melt-quenched amorphous Ge0.48Te0.12Se0.4; r2SCAN+rVV10 (remark: a learned potential made the glass; this method failed its lab check; its conductivities tend to be low); thermal conductivity at 300 K from Allen-Feldman theory: 0.188 W/(m K); thermal diffusivity α at 300 K: 0.132 mm²/s
melt-quenched amorphous Ge0.19Se0.72S0.09; r2SCAN+rVV10 (remark: a learned potential made the glass; this method failed its lab check; its conductivities tend to be low); thermal conductivity at 300 K from Allen-Feldman theory: 0.134 W/(m K); thermal diffusivity α at 300 K: 0.106 mm²/s
amorphous Al83Hf17 oxynitride with 43% N; r2SCAN+rVV10 (remark: a learned potential made the glass; this method failed its lab check; its conductivities tend to be low); thermal conductivity at 300 K from Allen-Feldman theory: 1.10 W/(m K); thermal diffusivity α at 300 K: 0.462 mm²/s
amorphous Hf62La38 oxide; r2SCAN+rVV10 (remark: a learned potential made the glass; this method failed its lab check; its conductivities tend to be low); thermal conductivity at 300 K from Allen-Feldman theory: 0.781 W/(m K); thermal diffusivity α at 300 K: 0.335 mm²/s